First-principles data

Crystal	Symmetry	Functional	Result
SnTaV2O8	Cmmm	r2SCAN+U	energy above hull 49 meV/atom; states at Fermi level 0.13 per eV per atom; unenhanced Sommerfeld coefficient 3.7 mJ/(mol K²); density 6.66 g/cm³; formation energy with spin-orbit coupling -2.535 eV/atom
SmFe4Al8	I4/mmm, No. 139	DFT-r2SCAN	energy above hull 0.0 meV/atom; states at Fermi level 0.51 per eV per atom; unenhanced Sommerfeld coefficient 15.7 mJ/(mol K²); density 5.09 g/cm³; net moment without 4f moments 7.22 μB per formula unit
MgPtZn2	I4/mmm, No. 139	DFT-r2SCAN	energy above hull 4 meV/atom; cohesive energy 3.13 eV/atom; states at Fermi level 0.22 per eV per atom; unenhanced Sommerfeld coefficient 2.04 mJ/(mol K²); density 9.90 g/cm³; formation energy with spin-orbit coupling -0.529 eV/atom
Mg5HfIr6	Cmmm, No. 65	DFT-r2SCAN	energy above hull 34 meV/atom; cohesive energy 5.34 eV/atom; states at Fermi level 0.34 per eV per atom; unenhanced Sommerfeld coefficient 9.7 mJ/(mol K²); density 13.27 g/cm³; formation energy with spin-orbit coupling -0.518 eV/atom